Calculated properties

crystal & symmetry & method & remark & result \\
\hline
MoKCs2F6 & Fm-3m & r²SCAN+U & - & conventional cell volume 784.0 Å³; number of atoms in the cell 40 \\
Pt2RuIrO8 & Immm & HSE06 & doubtful & conventional cell volume 254.2 Å³; number of formula units Z 2 \\
HfIn2ZnO6 & R3 & PBEsol & - & conventional cell volume (hexagonal axes) 363.5 Å³; number of formula units Z 3 \\
Ni2ScLu & Pmmn & r²SCAN & - & conventional cell volume 138.6 Å³; number of atoms in the cell 8 \\